When Rh6ScSiAs3 (No. 187) is calculated with r2SCAN, the bulk modulus B0 is 208 GPa.